Calculated properties

zinc-blende gallium(III) antimonide in F-43m by PBE+D4 -> unit cell volume 231.0 Å³, number of formula units Z 4